With GAM, we obtain for In2Al5P7 (space group R3m, #160) an effective mass of electrons of 0.40 m0.
Calculations on manganese(III) metaphosphate (space group Cc, #9) with r²SCAN+U yield an effective mass of electrons of 18.00 m0.
Calculations on fluorite plutonium dioxide with DFT-r2SCAN yield an effective mass of electrons of 6.40 m0.
Calculations on 3C-silicon carbide (space group F-43m, #216) (under biaxial strain of +2% in the (111) plane) with GLLB-SC yield an effective mass of electrons of 0.31 m0. Experiment gives unstrained SiC (zincblende, F-43m) an electron mass of 0.31 m_e.
Calculations on C14H4S12 (space group P2_1, #4) with r²SCAN+D4 (remark: doubtful) yield an effective mass of electrons of 3.27 m0.
With DFT (LDA), we obtain for strontium hexafluorotitanate (space group R-3m, #166) an effective mass of electrons of 4.23 m0.
With DFT-PBEsol, we obtain for Ba2CaSrTaNbO9 (space group P3m1, #156) (remark: doubtful) an effective mass of electrons of 0.75 m0.
Calculations on LiTaTeO6 (space group R3, #146) with DFT-r2SCAN yield an effective mass of electrons of 0.65 m0.
With DFT-r2SCAN, we obtain for KTl2In3F12 (space group R-3m) an effective mass of electrons of 0.71 m0.
With DFT-PBEsol, we obtain for K2CaZnF6 (space group Fm-3m, #225) an effective mass of electrons of 0.53 m0.
Calculations on NaAgCdSiTe4 (space group I-4, #82) with TASK yield an effective mass of electrons of 0.21 m0.
With r²SCAN+rVV10, we obtain for CsPrS2 (space group P6_3/mmc, #194) an effective mass of electrons of 0.54 m0.